* PuYbSi2O7 (space group C2, no. 5): r²SCAN total magnetic moment 0.00 μB per formula unit
* InSiTe3 (space group P-31m, no. 162): r2SCAN+rVV10 total magnetic moment 0.00 μB per formula unit
* Pt4Co3W2 (space group C2/m, no. 12): PBEsol total magnetic moment 2.72 μB per formula unit
* SnAl16Si7Se8 (space group I-4, no. 82): r2SCANh total magnetic moment 0.00 μB per formula unit
* HgIn6Te4 (space group P-1): r2SCAN+rVV10 total magnetic moment 0.00 μB per formula unit
* alpha-LiNH2: r²SCAN total magnetic moment 0.00 μB per formula unit
* Gd3Ru2Ga (space group Fd-3m): PBE+U (remark: another spin order may be lower) total magnetic moment 21.97 μB per formula unit
* WMoRb2Cl12 (space group R-3m, no. 166): optPBE-vdW (remark: another spin order may be lower) total magnetic moment 2.00 μB per formula unit
* Ga3Co2Lu3 (space group Cmcm, no. 63): r2SCAN+rVV10 total magnetic moment 0.00 μB per formula unit
* Ta4IrNi7Te8 (space group Cm, no. 8): r²SCAN total magnetic moment 0.00 μB per formula unit
* Sn3Ir4FeLa2 (space group P-4m2, no. 115): PBEsol (remark: another spin order may be lower) total magnetic moment 2.68 μB per formula unit
* SrCaMnTiO6 (space group P21): r2SCAN+U total magnetic moment 0.00 μB per formula unit
* Ni14TiSc (space group P4/mmm, no. 123): r²SCAN total magnetic moment 7.07 μB per formula unit
* CrTi2CN2 (space group P-3m1, no. 164): LDA (remark: another spin order may be lower) total magnetic moment 2.24 μB per formula unit
* SrTi3O6 (space group P4/mmm): HSE06 (remark: another spin order may be lower) total magnetic moment 2.0 μB per formula unit
* NiMnSi4 (space group P4/mmm, no. 123): r²SCAN (remark: the magnetic order is undecided) total magnetic moment 0.00 μB per formula unit